Cu6YO8I in #225; DFT-r2SCAN; elastic shear modulus 57 GPa; tensile modulus 153 GPa
Al3CdSiN5 in #4; r2SCAN+rVV10; elastic shear modulus 115 GPa; tensile modulus 291 GPa
ZnPdNiCa2 in #44; DFT-r2SCAN; elastic shear modulus 29.6 GPa; tensile modulus 77.3 GPa; ν 0.31; crystal density 5.14 g/cm3; K 65.9 GPa; universal anisotropy 0.38
CdDy in #221; DFT-r2SCAN; elastic shear modulus 29.3 GPa; tensile modulus 76.2 GPa; ν 0.30; crystal density 8.87 g/cm3; K 63.1 GPa; universal anisotropy 1.6
Zr2O2Te in #164; DFT-r2SCAN; elastic shear modulus 25 GPa; tensile modulus 72 GPa
PbF2 in #225; DFT-r2SCAN; elastic shear modulus 25 GPa; tensile modulus 67 GPa [measured: shear modulus = 22.43 GPa (fluorite, single crystal, 298 K, Hill average of single-crystal constants, resonance), Young's modulus = 60.6 GPa (β)]
Au2AgLa3 in #123; DFT-r2SCAN; elastic shear modulus 18.7 GPa; tensile modulus 51.1 GPa; ν 0.37; crystal density 9.36 g/cm3; K 65.2 GPa; universal anisotropy 0.06
InGeTe3 in #148; DFT-PBEsol; elastic shear modulus 13 GPa; tensile modulus 34 GPa